SrLu2S2H4 (I4/mmm) / r2SCAN+D3(BJ)-ATM / harmonic average of the effective mass of holes over crystal directions 0.519 mₑ